[DFT-r2SCAN] CHgNbZr in P3̄m1: shear modulus = 78 GPa, Young's modulus = 198 GPa